DFT results

[HSE06 hybrid DFT] CoNi8Pd3 [C2/m] (remark: another spin order may be lower): net magnetic moment = 10.64 μB/formula unit
[r2SCAN+rVV10] C2CuN2S2 [C2/m] (remark: another spin order may be lower): net magnetic moment = 1.00 μB/formula unit
[r2SCAN meta-GGA] GdB2 (gadolinium diboride) [C2/m]: net magnetic moment = 0.00 μB/formula unit
[r2SCAN meta-GGA] PdSr [Cmcm]: net magnetic moment = 0.00 μB/formula unit